Simulation summary

r2SCAN run on CuAl2-type FeSn2 finished: lowest plasma frequency of any direction = 2.51 eV, highest plasma frequency of any direction = 2.92 eV, plasma frequency along a = 2.92 eV, plasma frequency along b = 2.92 eV, plasma frequency along c = 2.51 eV, root-mean-square Fermi velocity = 5.68 10⁵ m/s